First-principles data

Within DFT (r2SCAN), tetragonal CdBeSiO4 [#82] is found to have a magnetic moment of 0.0 μB per atom.
RbNaAl2Se4 [I422] was studied in r²SCAN+rVV10, where its computed band gap equals 3.1 eV.